Simulation summary

When ordered Hf0.75Ti0.25Se2 (space group C2/m) is calculated with r2SCAN+D3(BJ), the volume of the conventional unit cell (24 atoms) is 583.1 Å³.
We ran r²SCAN on Zr24O7N20 (space group P-31m) and found that its cell volume V (51 atoms) is 619.1 Å³ and its volume per atom is 12.14 Å³.
When Ni2Si (space group I4/mmm) is calculated with r²SCAN, the volume of the unit cell is 63.60 Å³, the number of formula units Z is 2 and the volume per atom is 10.60 Å³.
When Mg3Se2Te (space group I-4m2) is calculated with PET-OMat-S+D3(BJ) (machine-learned potential), the volume of the conventional unit cell (Z = 2) is 337.2 Å³.
When Nb2MoO8 (space group Cmm2) is calculated with PBEsol+U, the conventional cell volume is 306.6 Å³, the number of atoms in the cell is 22 and the volume per atom is 13.94 Å³.
When Al8Ir2RhTi (space group P4/mmm) is calculated with r²SCAN, the conventional cell volume is 211.7 Å³, the number of atoms in the cell is 12 and the volume per atom is 17.64 Å³.
We ran GGA-PBE on Cd2ZnMg3S3Se3 (space group Cm) and found that its cell volume is 607.5 Å³ and its number of atoms in the cell is 24.
We ran SCAN+rVV10 on TiZr2Sb (space group P4/mmm) and found that its unit cell volume is 81.07 Å³ and its number of atoms in the cell is 4.